{"formula": "LaThSb2", "sg": "R-3m", "xc": "r²SCAN+rVV10", "density [g/cm³]": 7.67, "energy above competing phases [meV/atom]": -3, "cohesive energy [eV/atom]": 5.37, "states at Fermi level [per eV per atom]": 0.47}
{"formula": "LuPt", "sg": "Cmcm", "xc": "r2SCAN", "density [g/cm³]": 14.80, "energy above competing phases [meV/atom]": 11, "cohesive energy [eV/atom]": 6.37, "states at Fermi level [per eV per atom]": 0.63}
{"formula": "AgGaTeSe", "sg": "Pna21", "xc": "r²SCAN+rVV10", "density [g/cm³]": 5.86, "energy above competing phases [meV/atom]": 19, "cohesive energy [eV/atom]": 3.24}
{"formula": "sodium oxide", "sg": "P4/nmm", "xc": "r2SCAN", "density [g/cm³]": 2.52, "energy above competing phases [meV/atom]": 107, "cohesive energy [eV/atom]": 2.91, "experiment": "Na2O (Fm-3m): cohesive energy 210.3 kcal/mol; Na2O (fluorite, Fm-3m): density 2.39 g/cm³ (X-ray)"}
{"formula": "c-sodium tetraselenophosphate", "xc": "PBE", "density [g/cm³]": 3.43, "energy above competing phases [meV/atom]": -12, "cohesive energy [eV/atom]": 2.91}
{"formula": "B2 thorium monotelluride", "xc": "r2SCAN", "density [g/cm³]": 10.36, "energy above competing phases [meV/atom]": -58, "cohesive energy [eV/atom]": 5.35, "states at Fermi level [per eV per atom]": 0.43, "experiment": "density 10.61 g/cm³ (CsCl type, X-ray density)"}
{"formula": "CdInPSe4", "sg": "I-4", "xc": "r²SCAN+rVV10", "density [g/cm³]": 5.16, "cohesive energy [eV/atom]": 2.95}
{"formula": "LuScTeO6", "sg": "P312", "xc": "r²SCAN+rVV10", "density [g/cm³]": 6.59, "energy above competing phases [meV/atom]": 48, "cohesive energy [eV/atom]": 5.90}
{"formula": "BaSn2", "sg": "P21/m", "case": "nonmagnetic calculation", "xc": "PBE", "density [g/cm³]": 5.34, "cohesive energy [eV/atom]": 3.24}
{"formula": "VO2F·H2O", "sg": "Cm", "xc": "r²SCAN+rVV10", "density [g/cm³]": 2.82, "energy above competing phases [meV/atom]": 54, "cohesive energy [eV/atom]": 4.66}
{"formula": "HBO2", "sg": "Cmc21", "xc": "r²SCAN+D4", "density [g/cm³]": 2.90, "energy above competing phases [meV/atom]": 93, "experiment": "HBO2 (I, cubic, P-43n): density 2.486 g/cm³"}
{"formula": "TaV3Fe2B4", "sg": "Amm2", "xc": "r2SCAN", "density [g/cm³]": 8.21, "energy above competing phases [meV/atom]": 65, "cohesive energy [eV/atom]": 6.27, "states at Fermi level [per eV per atom]": 0.39}
{"formula": "magnesium thiochromite", "sg": "Fd-3m", "xc": "r²SCAN+rVV10", "density [g/cm³]": 3.26, "energy above competing phases [meV/atom]": -11, "cohesive energy [eV/atom]": 4.34}
{"formula": "SrAuSi", "sg": "P63/mmc", "xc": "r2SCAN", "density [g/cm³]": 7.06, "cohesive energy [eV/atom]": 4.00, "states at Fermi level [per eV per atom]": 0.57}
{"formula": "Pt4Se2SCl2", "sg": "I-4m2", "xc": "r2SCAN", "density [g/cm³]": 8.80}
{"formula": "In2HfCl6", "sg": "Fm-3m", "xc": "r²SCAN+rVV10", "density [g/cm³]": 4.26, "energy above competing phases [meV/atom]": -52, "cohesive energy [eV/atom]": 3.91}
{"formula": "Li2CrO2", "sg": "Immm", "xc": "r²SCAN+rVV10", "density [g/cm³]": 3.29, "cohesive energy [eV/atom]": 4.58}
{"formula": "ordered Al0.25Ga0.75P", "sg": "P-43m", "xc": "PBEsol", "density [g/cm³]": 3.702, "mean distance to the nearest neighbour [Å]": 2.358, "lattice constant a [Å]": 5.446, "mean distance from Al to its 4 nearest neighbours [Å]": 2.361, "mean distance from Ga to its 4 nearest neighbours [Å]": 2.357}
{"formula": "ZnCo(SeO3)2", "sg": "Pnn2", "xc": "r²SCAN+U", "density [g/cm³]": 3.88, "energy above competing phases [meV/atom]": 71}
{"formula": "Co2Al2Ge", "sg": "P-3m1", "xc": "r2SCAN", "density [g/cm³]": 6.14, "cohesive energy [eV/atom]": 4.41, "states at Fermi level [per eV per atom]": 0.591}
{"formula": "Nb2CSe2", "sg": "R-3m", "xc": "r²SCAN+rVV10", "density [g/cm³]": 6.75, "cohesive energy [eV/atom]": 6.25, "states at Fermi level [per eV per atom]": 0.20}
{"formula": "YPdIn2", "sg": "Cmcm", "xc": "r2SCAN", "density [g/cm³]": 8.02, "energy above competing phases [meV/atom]": 8, "cohesive energy [eV/atom]": 4.02, "states at Fermi level [per eV per atom]": 0.39}
{"formula": "MgTcO3", "sg": "R-3", "xc": "r2SCAN", "density [g/cm³]": 5.29, "energy above competing phases [meV/atom]": 10, "cohesive energy [eV/atom]": 5.48}
{"formula": "NaBa2Pt3", "sg": "R-3m", "xc": "rev-vdW-DF2", "density [g/cm³]": 10.86, "energy above competing phases [meV/atom]": 109, "states at Fermi level [per eV per atom]": 0.69}